{"formula": "SrYMgIn", "sg": "#216", "xc": "DFT (r2SCAN)", "n(Y 4d) per atom summed over filled states": 2.2, "occupied Y 4d band center relative to the Fermi level [eV]": -1.49, "n(In 5s) per atom summed over filled states": 1.4, "occupied In 5s band center relative to the Fermi level [eV]": -5.53, "n(In 5p) per atom summed over filled states": 3.2, "occupied In 5p band center relative to the Fermi level [eV]": -1.60}
{"formula": "CuMnIn2Te4", "sg": "#121", "xc": "r²SCAN with spin–orbit coupling", "local orbital moment on Te for spin quantisation along the c axis [Bohr magnetons]": 0.002, "tellurium orbital moment m_orb for S ∥ a [Bohr magnetons]": 0.000}
{"formula": "Ag2Fe(BO3)2", "sg": "P-1", "xc": "r²SCAN+U", "orbital-resolved DOS at EF for Ag 4d (eV⁻¹ per Ag atom)": 0.32, "orbital-resolved DOS at EF for Fe 3d (eV⁻¹ per Fe atom)": 0.033, "orbital-resolved DOS at EF for B 2p (eV⁻¹ per B atom)": 0.005, "orbital-resolved DOS at EF for O 2p (eV⁻¹ per O atom)": 0.12}
{"formula": "La2PdGa3", "sg": "#194", "xc": "DFT (r2SCAN)", "imaginary part of the interband dielectric function at 0.5 eV": 57, "imaginary part of the interband dielectric function at 0.75 eV": 46, "imaginary part of the interband dielectric function at 1 eV": 40, "imaginary part of the interband dielectric function at 1.25 eV": 31, "imaginary part of the interband dielectric function at 1.5 eV": 27, "imaginary part of the interband dielectric function at 2 eV": 30}
{"formula": "Li2VO(SO4)2", "sg": "#108", "xc": "r²SCAN+U", "Curie-Weiss temperature θCW [K]": -2.1}
{"formula": "SrNi2(PO4)2", "sg": "R-3", "xc": "r²SCAN+U", "dE_g/dP [meV/GPa]": 10.3, "calculated band gap volume deformation potential [eV]": -0.72, "calculated logarithmic volume derivative of the minimum direct bandgap [eV]": -0.71, "logarithmic volume derivative of the magnetic moment": 0.02, "bulk modulus under hydrostatic loading [GPa]": 69.7}
{"formula": "Ti2FeIr9", "sg": "#123", "xc": "DFT (r2SCAN)", "orbital-resolved DOS at EF for Ti 3d (eV⁻¹ per Ti atom)": 0.38, "orbital-resolved DOS at EF for Fe 3d (eV⁻¹ per Fe atom)": 0.38, "orbital-resolved DOS at EF for Ir 5d (eV⁻¹ per Ir atom)": 0.72}
{"formula": "CaAuSi", "sg": "Pnma", "xc": "DFT (r2SCAN)", "mean Bader atomic volume of calcium [Å^3]": 13.1, "mean Bader atomic volume of gold [Å^3]": 27.2, "mean Bader atomic volume of silicon [Å^3]": 19.8}
{"formula": "LuPS4", "sg": "P-1", "xc": "hybrid DFT (HSE06)", "calculated band gap [eV]": 3.04}
{"formula": "La3MoO7", "sg": "#19", "xc": "r²SCAN+U", "square root of the per-axis mean-square displacement (MSD) of La at 0 K [Å]": 0.033, "square root of the per-axis mean-square displacement (MSD) of Mo at 0 K [Å]": 0.032, "square root of the per-axis mean-square displacement (MSD) of O at 0 K [Å]": 0.060}
{"formula": "Y6AgAu5", "sg": "#65", "xc": "DFT (r2SCAN)", "first-neighbor distance r(Y–Au) [Å]": 3.03, "first-neighbor distance r(Y–Ag) [Å]": 3.12}
{"formula": "P213 ZrOS(100) on P-4m2 InGaAs2(001) [zincblende (100)], fit 3", "xc": "r²SCAN+rVV10", "W_sep [J/m2]": 1.67, "shortest nearest-neighbour distance across the interface [Å]": 2.60, "interfacial dipole [eV]": -0.405}